compound  symmetry  method  result
Zn2Ni3Si  R-3m  mBEEF  unit cell volume (hexagonal axes) 213.3 Å³; number of atoms in the cell 18
ZrFe$_2$Sn  Fm$\bar{3}$m  mBEEF  unit cell volume 234.9 Å³; number of atoms in the cell 16
beta-Pt$_2$Si  -  LDA  unit cell volume (9 atoms) 127.3 Å³
MgHfZr  Cmcm  r²SCAN  conventional cell volume 267.2 Å³; number of atoms in the cell 12; volume per atom 22.27 Å³